Calculated properties

Ir1 Ru2 [P-3m1, #164], (10-10) surface, 4.7 Å film
functional: r2SCAN
mean distance to the nearest neighbour: 2.586 Å
distance between the film's outermost nuclei: 2.898 Å
shortest distance between two atoms: 2.564 Å

Cu2ZrSb2O4Se2 [I4/mmm]
functional: r2SCAN
remark: has imaginary modes
most imaginary phonon frequency: -137 cm-1

film of Ca(001) on LaB6(111) (calcium hexaboride type)
functional: r²SCAN+rVV10
work of separation: 1.24 J/m²
work of adhesion (at most twice the metal's surface energy): 1.10 J/m²
contact angle: 0 degrees
spacing: 1.98 Å

YInCu2Sn2S6 [C2]
functional: SOGGA11
onset of strong absorption (10 per μm): 1.667 eV
reflectance at 589 nm: 36.06 %
refractive index at 589 nm: 3.762
extinction coefficient at 589 nm: 0.926
refractive index at 193 nm: 1.691
extinction coefficient at 193 nm: 1.993

In1 Sn3 [Immm, #71]
functional: r2SCAN
states at Fermi level with spin-orbit coupling: 0.41 per eV per atom

Ba1 Ge2 Hf1 O7 [C2, #5]
functional: r2SCAN
remark: signs depend on the cell's orientation
electrons' part of the Pockels coefficient (r32): -0.26 pm/V
electrons' part of the Pockels coefficient (r43): -0.25 pm/V
electrons' part of the Pockels coefficient (r41): 0.24 pm/V
electrons' part of the Pockels coefficient (r12): 0.09 pm/V
electrons' part of the Pockels coefficient (r52): 0.24 pm/V
electrons' part of the Pockels coefficient (r61): 0.10 pm/V

Cu2 Ge1 Se3 Te1 Zn1 [Cm, #8], on the lattice of Cu2CdGeSe3Te
functional: r2SCAN
lowest optical phonon at the zone centre (negative if imaginary): 62.36 cm⁻¹

O5 Sn1 Ti2 [Pmmn, #59]
functional: r2SCAN
net moment: 0.0 μB/atom

As2 Ga1 Ni7 [I4/mmm, #139]
functional: r2SCAN
elastic constant (C11): 244 GPa
elastic constant (C12): 138 GPa
elastic constant (C13): 160 GPa
elastic constant (C33): 229 GPa
elastic constant (C44): 99.7 GPa
elastic constant (C66): 88.7 GPa

Li2AuCuTe2 [P-6m2]
functional: PBEsol
bulk modulus: 43 GPa

Bi1 Fe1 O6 Pb1 Sr1 [F-43m, #216]
functional: r2SCAN
remark: not the ground state; doubtful: the run may have ended in a false, metastable or unconverged electronic or spin state
lowest optical phonon at the zone centre (negative if imaginary): -158.2 cm⁻¹

Ag4 Ca3 Sr1 [P3m1, #156]
functional: PBEsol
remark: without LO-TO splitting
top optical phonon: 186 cm-1

O1 Ti4 [Pm-3m, #221]
functional: PBEsol
density of states within about 0.4 eV of the Fermi level: 0.886 states/eV per atom

Cu2 K1 Na1 Te2 [P-3m1, #164]
functional: MACE-MPA-0 (machine-learned potential)
lowest optical phonon at the zone centre (negative if imaginary): 33.20 cm⁻¹

BeSnAsP [I212121], holes
functional: r²SCAN+SOC
remark: The undoped crystal's own electrons and holes change the coefficient by 10 μV/K or more up to 10¹⁸ per cm³ at 900 K, and the second set's often at heavier doping and lower temperature too. Those values hang on the gap, and on giving electrons and holes the same relaxation time. r2SCAN usually makes a gap too narrow. HSE06 gives these bands a gap of 1.33 eV
highest power factor over relaxation time (300 K): 8.6 ×10¹⁰ W/(m K² s)
highest power factor over relaxation time (600 K): 30 ×10¹⁰ W/(m K² s)
highest power factor over relaxation time (900 K): 60 ×10¹⁰ W/(m K² s)

Bi2 La1 Mg2 [P-3m1, #164]
functional: r²SCAN+rVV10
bulk modulus: 47 GPa

Au1 Bi2 Sb2 Sr4 [C2/m, #12]
functional: r²SCAN+rVV10
electrons per atom (filled shells, Sb 5s): 1.8
band centre from the Fermi level (filled shells, Sb 5s): -9.37 eV
electrons per atom (filled shells, Sb 5p): 4.6
band centre from the Fermi level (filled shells, Sb 5p): -2.22 eV

As3 Ga1 In4 Sb2 [R3m, #160], +1.5% biaxial strain in the (11-20) plane, other dimensions held
functional: optB88-vdW
energy relative to the unstrained cell: 4.428 meV/atom
mean in-plane stress, positive in tension: 1.422 GPa

In1 O3 Y1 [P63cm, #185]
functional: AMSET without the carriers' screening of phonons (r²SCAN's bands fitted to HSE06's, with spin-orbit coupling)
share of polar phonons in the pure crystal's scattering of electrons at 900 K: 99 %
ratio of the best axis's peak power factor with electrons at 900 K by AMSET to the worst axis's at that doping: 1.1
peak power factor with electrons at 900 K by AMSET along the best axis: 2.5 μW/(cm K²)
conductivity with 10¹⁹ electrons per cm³ at 900 K by AMSET: 15 S/cm
mobility with 10¹⁹ electrons per cm³ at 900 K by AMSET: 9 cm²/(V s)

Fm-3m SrO(100) on I23 Bi12GeO20(100)
functional: r²SCAN+rVV10
work of separation: 0.832 J/m²
shortest distance across: 2.21 Å
interface dipole: -1.70 eV

AgHg2GaSe4 [Cm]
functional: r²SCAN+rVV10
shear modulus: 13 GPa
Young's modulus: 35 GPa

H4 O8 P2 Sr1 [P1, #1]
functional: r²SCAN+rVV10
energy of formation: -2.1 eV/atom
experimental value: H4 O8 P2 Sr1 (phase not stated): formation enthalpy = -749.2 kcal/mol, or -2.166 eV/atom (298 K)

Mo4 Si3 V1 [I4/mcm, #140]
functional: r2SCAN
permittivity at 633 nm (ε1): 0.63
permittivity at 633 nm (ε2): 25

ZrCo2Al [Fm-3m], (110) surface, 10.6 Å film
functional: LDA
largest spin moment on one atom: 0.000 μB

I1 O2 Pb1 Sb1 [Cmcm, #63]
functional: r2SCAN
mean electron mass: 0.36 m_e

C10H9ClN2O4 [P21]
functional: r²SCAN+rVV10
energy above hull: 364 meV/atom
cohesive energy: 4.88 eV/atom
density: 1.68 g/cm³

C1 Ga1 Ta2 [R3m, #160]
functional: HSE03+SOC
density of states within about 0.2 eV of the Fermi level: 0.327 states/eV per atom
mean Fermi velocity: 5.506 10⁵ m/s

I2 Li5 N1 [Immm, #71]
functional: PBEsol
elastic Debye temperature: 255.5 K

Ta2V0.333Mg0.667O6 [P42/mnm, #136], random solid solution
functional: r²SCAN+U
energy of formation: -3.2 eV/atom

Br1 Pr3 S8 Si2 [C2/c, #15]
functional: r2SCAN
remark: without LO-TO splitting
top optical phonon: 570 cm-1

Ag2 Cl5 V1 [Imm2, #44]
functional: r²SCAN+U+rVV10
theoretical band gap: 1.0 eV

Cr1 F6 Nb1 [P-1, #2]
functional: r²SCAN+U and HSE06
electronic permittivity: 2.44
ionic permittivity: 4.07
refractive index: 1.56
birefringence: 0.069
reflectance below the gap: 0.048
electronic polarisability: 8.95 Å³ per formula unit